Computed values

GeTe (Pnma, orthorhombic) by r²SCAN+rVV10 -> elastic constant C11 37.0 GPa, elastic constant C12 3.9 GPa, elastic constant C13 13.1 GPa, elastic constant C22 83.3 GPa, elastic constant C23 35.1 GPa, elastic constant C33 28.9 GPa
Be3CdZn3S7 (R3m), neutral Be vacancy (site 1 of 3), 42-atom cell, from the pure elements by TM (remark: doubtful: it includes the strain energy of another functional's geometry) -> ΔEf 4.13 eV
La₄Pt₃Te (P6₃/mmc, hexagonal) by DFT-r2SCAN -> plasmonic FOM (−Re ε/Im ε) at 633 nm 0.84, solar absorptance of an opaque sample 49 %, fraction of daylight transmitted by a 10-nm-thick film 62 %, hyperbolic spectral bandwidth Δ(ħω) 0.00 eV, average interband dielectric loss factor ε″ over the 800–2500 nm band 36
BaV3O8 (C2/m), -1% biaxial strain in the (001) plane by DFT-r2SCAN -> average DOS within approximately ±0.4 eV of the Fermi level 0.142 states/eV per atom, spin polarisation in the vicinity of the Fermi level 97.71 %, largest single-site spin moment (m_max) 0.895 μB, E(ε) − E(0) 1.308 meV atom⁻¹, mean in-plane stress (negative in compression) -1.187 GPa
Cl₈Ge₂InTl (P1̄, triclinic) by r²SCAN+rVV10 -> occupation n_4s per Ge atom 1.8, occupied Ge 4s band center relative to the valence band maximum -5.40 eV, occupation n_4p per Ge atom 1.6, occupation n_3p per Cl atom 5.4, occupied Cl 3p band center relative to the valence band maximum -2.08 eV
BiMg₂Na₃O₆ (C2/m, monoclinic) by DFT-r2SCAN -> magnitude of the Mg quadrupole coupling constant 3.15 MHz, frequency of the uppermost Mg NQR line 0.944 MHz
MnAlSi (I4mm) by DFT-r2SCAN -> electron effective mass 1.20 m₀
F₆RbSe (R3̄m, rhombohedral) by DFT-r2SCAN -> electron density-of-states effective mass 4.4 m₀, conduction-band effective DOS at 300 K 2.3e+20 cm⁻³, separation between the lowest conduction band and the next one of the same spin 0.07 eV, hole effective mass mp* 36 m₀, m*_DOS,h 17 m₀, NV (300 K) 1.7e+21 cm⁻³